DFT results

With r2SCAN+rVV10, we obtain for Be6Mg2Te7Se (space group P-4m2) a cell volume V (16 atoms) of 385.0 Å³ and a volume per atom of 24.06 Å³.
Calculations on GaSb-I with DFT-PBE yield a unit cell volume of 240.1 Å³, a number of formula units Z of 4 and a volume per atom of 30.02 Å³.